{"compound": "Ag2Au2TeSe", "space_group": "Cmm2", "method": "rVV10", "volume of the conventional unit cell [Å³]": 319.3, "number of formula units Z": 2}
{"compound": "vacancy-ordered double perovskite Cs2SnCl6", "method": "WC", "volume of the conventional unit cell (36 atoms) [Å³]": 1122, "volume per atom [Å³]": 31.16}
{"compound": "NaAg4Cl5", "space_group": "No. 139", "method": "PBEsol+D3(BJ)", "volume of the conventional unit cell (20 atoms) [Å³]": 395.7, "volume per atom [Å³]": 19.79}
{"compound": "Ag5Zn3", "space_group": "No. 123", "method": "SOGGA11", "volume of the conventional unit cell [Å³]": 139.9, "number of formula units Z": 1}
{"compound": "Fe6PtPdNi2", "space_group": "No. 99", "method": "r2SCAN", "volume of the conventional unit cell [Å³]": 124.8, "number of formula units Z": 1}
{"compound": "Zr8FeNi3", "space_group": "No. 89", "method": "PBEsol", "volume of the conventional unit cell [Å³]": 212.5, "number of formula units Z": 1, "volume per atom [Å³]": 17.71}
{"compound": "AgCr(SeO3)2", "space_group": "No. 33", "method": "r2SCAN+U", "volume of the conventional unit cell [Å³]": 550.4, "number of atoms in the cell": 40, "volume per atom [Å³]": 13.76}
{"compound": "Si4GeSn3", "space_group": "No. 35", "method": "SevenNet-0 (machine-learned potential)", "volume of the conventional unit cell (16 atoms) [Å³]": 414.9}